First-principles data

Cd2V2O7 (space group P-31m) was studied in r2SCAN+U, where its signed distance to the hull of all other phases (positive above) equals 44 meV per atom.
Within r2SCAN+U, orthorhombic Co<sub>2</sub>AsO<sub>6</sub> (space group Pnn2) is found to have a signed distance to the hull of all other phases (positive above) of 78 meV per atom.